Q: What does r²SCAN give for Sr₂Pt₄AgAs₃ in P4̄m2?
A: The energy above hull is 98 meV/atom, the cohesive energy is 4.52 eV/atom, the states at Fermi level is 0.41 per eV per atom, the unenhanced Sommerfeld coefficient is 9.7 mJ/(mol K²), the density is 10.58 g/cm³ and the formation energy with spin-orbit coupling is -0.712 eV/atom.

Task: estimate the r²SCAN+U result for SrMoSiO₅ in C2/c.
Answer: isochoric heat capacity (50 K) 20.8 J/(mol K), isochoric heat capacity (100 K) 57.6 J/(mol K), isochoric heat capacity (200 K) 112.8 J/(mol K), isochoric heat capacity (298 K) 143.2 J/(mol K), isochoric heat capacity (600 K) 180.0 J/(mol K) and isochoric heat capacity (1000 K) 192.0 J/(mol K)

Task: estimate the r²SCAN+U+rVV10 result for Cs2KNiBr6 in P-3m1.
Answer: energy above hull 107 meV/atom, states at Fermi level 0.22 per eV per atom, unenhanced Sommerfeld coefficient 5.2 mJ/(mol K²) and density 3.83 g/cm³

Task: estimate the r²SCAN, harmonic, at constant volume result for zinc-blende CuI.
Answer: harmonic heat capacity at 298 K by r2SCAN 48.8 J/(mol K)
In experiments on it, the heat capacity is 54 J/(mol K) (zincblende).

Task: estimate the r²SCAN+U result for Sr₂NiRuO₆ in Fm3̄m.
Answer: energy above hull 12 meV/atom, states at Fermi level 0.42 per eV per atom, unenhanced Sommerfeld coefficient 9.8 mJ/(mol K²) and density 5.95 g/cm³

Q: What does GGA-PBEsol give for ordered CoSi₀.₅Ge₁.₅ in Pn3̄m?
A: The mean linear thermal expansion coefficient at 300 K is 11.36 10⁻⁶/K, the mean Grüneisen parameter at 300 K is 1.868, the heat capacity at constant pressure at 300 K is 71.25 J/(mol K) and the entropy at 298.15 K is 87.96 J/(mol K).

Q: What does r²SCAN give for Hf6CuZn5 in Immm?
A: The energy above hull is 34 meV/atom, the cohesive energy is 4.32 eV/atom, the states at Fermi level is 0.54 per eV per atom, the unenhanced Sommerfeld coefficient is 15.4 mJ/(mol K²), the density is 11.56 g/cm³ and the formation energy with spin-orbit coupling is -0.205 eV/atom.

Task: estimate the r²SCAN+U, quasi-harmonic to first order, at constant pressure, with the electrons' part, if any result for SrCu3O4 in Cmmm.
Answer: heat capacity at constant pressure at 300 K by r2SCAN+U 165.6 J/(mol K)

Q: What does PBEsol+DMFT give for RuIr₄Co₃ in P4/mmm?
A: The electronic heat capacity coefficient γ is 56.064 mJ/(mol K²).

Task: estimate the PBEsol+DMFT result for NiPd2In3 in P3m1.
Answer: electronic heat capacity coefficient γ 7.860 mJ/(mol K²)

Task: estimate the r²SCAN result for MoB in I4₁/amd.
Answer: superconducting gap 0.099 meV, London penetration depth 42 nm, coherence length 950 nm, Sommerfeld coefficient with phonon enhancement 2.0 mJ/(K² mol of formula units), states of both spins at Fermi level 0.31 per eV per atom and plasma energy 5.6 eV
In experiments on MoB (phase not stated), the Sommerfeld coefficient is 2.32 mJ/(mol K²).

Q: What does r²SCAN give for ZrAg₃In in Cmcm?
A: The energy above hull is 70 meV/atom, the cohesive energy is 3.44 eV/atom, the states at Fermi level is 0.32 per eV per atom, the unenhanced Sommerfeld coefficient is 3.80 mJ/(mol K²) and the density is 9.26 g/cm³.

Q: What does PBEsol+DMFT give for NbAl₂ in P2/m?
A: The electronic heat capacity coefficient γ is 3.378 mJ/(mol K²).

Q: What does r²SCAN give for Sr(OH)₂ in Pnma?
A: The vibrational entropy (50 K) is 6.5 J/(mol K), the vibrational entropy (100 K) is 24.5 J/(mol K), the vibrational entropy (200 K) is 62.0 J/(mol K), the vibrational entropy (298 K) is 92.0 J/(mol K), the vibrational entropy (600 K) is 156.5 J/(mol K) and the vibrational entropy (1000 K) is 209.5 J/(mol K).

Task: estimate the r²SCAN result for Ba₂Au₃InGa₄ in P4̄m2.
Answer: energy above hull 16 meV/atom, cohesive energy 3.41 eV/atom, states at Fermi level 0.47 per eV per atom, unenhanced Sommerfeld coefficient 11.1 mJ/(mol K²), density 8.95 g/cm³ and formation energy with spin-orbit coupling -0.615 eV/atom

Task: estimate the r²SCAN result for Sc2Ni9Al in P4/mmm.
Answer: energy above hull 25 meV/atom, cohesive energy 4.84 eV/atom, states at Fermi level 0.67 per eV per atom, unenhanced Sommerfeld coefficient 18.8 mJ/(mol K²) and density 7.50 g/cm³

Task: estimate the r²SCAN+rVV10 result for VP₅O₁₅ in P2₁/m.
Answer: energy above hull 106 meV/atom, cohesive energy 5.28 eV/atom, states at Fermi level 0.29 per eV per atom, unenhanced Sommerfeld coefficient 14.3 mJ/(mol K²) and density 2.59 g/cm³

Q: What does PBEsol+DMFT give for Ta₄CoRu₇Al₄ in P4̄3m?
A: The electronic heat capacity coefficient γ is 17.79 mJ/(mol K²).

Q: What does r²SCAN give for Ru₅Al₄Sn in P4/mmm?
A: The energy above hull is 22 meV/atom, the cohesive energy is 5.48 eV/atom, the states at Fermi level is 0.67 per eV per atom, the unenhanced Sommerfeld coefficient is 15.8 mJ/(mol K²), the density is 8.76 g/cm³ and the formation energy with spin-orbit coupling is -0.570 eV/atom.

Q: What does r²SCAN give for CrFe₂Ni₆ in Fmmm?
A: The energy above hull is 96 meV/atom, the cohesive energy is 4.55 eV/atom, the states at Fermi level is 0.74 per eV per atom, the unenhanced Sommerfeld coefficient is 15.66 mJ/(mol K²) and the density is 8.63 g/cm³.

Task: estimate the r²SCAN result for Mg₂Zn₃Ga₈ in C2/m.
Answer: energy above hull 81 meV/atom, cohesive energy 2.35 eV/atom, states at Fermi level 0.25 per eV per atom, unenhanced Sommerfeld coefficient 7.5 mJ/(mol K²) and density 5.56 g/cm³

Q: What does r²SCAN, harmonic give for ordered In₀.₅Ga₀.₅AlO₃ in C2/c?
A: The ratio of the lowest phonon gap's upper edge to its lower (1 if there is no gap) by r2SCAN is 1.04, the zero-point energy by r2SCAN is 79.2 meV per atom and the vibrational entropy at 298 K by r2SCAN is 81.5 J/(mol K).

Task: estimate the r²SCAN result for YSc₃Al₈ in P3m1.
Answer: energy above hull 16 meV/atom, cohesive energy 4.27 eV/atom, states at Fermi level 0.56 per eV per atom, unenhanced Sommerfeld coefficient 15.7 mJ/(mol K²) and density 3.28 g/cm³

Q: What does r²SCAN give for BaAl4 in I4/mmm?
A: The vibrational entropy (50 K) is 13.5 J/(mol K), the vibrational entropy (100 K) is 47.0 J/(mol K), the vibrational entropy (200 K) is 108.5 J/(mol K), the vibrational entropy (298 K) is 152.0 J/(mol K), the vibrational entropy (600 K) is 235.5 J/(mol K) and the vibrational entropy (1000 K) is 298.5 J/(mol K).

Task: estimate the PET-OMAD-S (machine-learned potential) result for Ba2GaTaO6 in Fm-3m.
Answer: lowest optical phonon at the zone centre (negative if imaginary) 122.1 cm⁻¹, mean linear thermal expansion coefficient at 300 K 9.816 10⁻⁶/K, mean Grüneisen parameter at 300 K 1.808, heat capacity at constant pressure at 300 K 208.8 J/(mol K) and entropy at 298.15 K 231.2 J/(mol K)

Task: estimate the r²SCAN+rVV10 result for non-crystalline Al-Ba-O (cation ratio Al:Ba = 53:47) (remark: a learned potential made the glass).
Answer: vibrational entropy at 300 K 2.68 k_B per atom and zero-point energy 69.3 meV/atom

Task: estimate the r²SCAN result for Y3GaS2 in Immm.
Answer: energy above hull 14 meV/atom, cohesive energy 5.30 eV/atom, states at Fermi level 0.18 per eV per atom, unenhanced Sommerfeld coefficient 2.52 mJ/(mol K²) and density 4.88 g/cm³

Q: What does r²SCAN give for Ca₃Ir₂Zn₃ in Cmcm?
A: The energy above hull is 48 meV/atom, the cohesive energy is 3.54 eV/atom, the states at Fermi level is 0.34 per eV per atom, the unenhanced Sommerfeld coefficient is 6.48 mJ/(mol K²), the density is 6.84 g/cm³ and the formation energy with spin-orbit coupling is -0.408 eV/atom.

Task: estimate the PBEsol+DMFT result for Mn₃N in P6₃22 (remark: not the ground state).
Answer: electronic heat capacity coefficient γ 40.52 mJ/(mol K²)

Task: estimate the r²SCAN+U result for BaFeF5 in P21/c.
Answer: vibrational entropy (50 K) 18.9 J/(mol K), vibrational entropy (100 K) 59.5 J/(mol K), vibrational entropy (200 K) 134.4 J/(mol K), vibrational entropy (298 K) 191.1 J/(mol K), vibrational entropy (600 K) 303.8 J/(mol K) and vibrational entropy (1000 K) 390.6 J/(mol K)

Task: estimate the r²SCAN result for NiZr₃S₆ in R3̄.
Answer: energy above hull 61 meV/atom, cohesive energy 5.52 eV/atom, states at Fermi level 0.34 per eV per atom, unenhanced Sommerfeld coefficient 8.0 mJ/(mol K²) and density 4.42 g/cm³

Q: What does r²SCAN+rVV10 give for K2MnTe2 in Ibam?
A: The vibrational entropy (50 K) is 42.0 J/(mol K), the vibrational entropy (100 K) is 100.0 J/(mol K), the vibrational entropy (200 K) is 176.5 J/(mol K), the vibrational entropy (298 K) is 224.5 J/(mol K), the vibrational entropy (600 K) is 310.5 J/(mol K) and the vibrational entropy (1000 K) is 374.0 J/(mol K).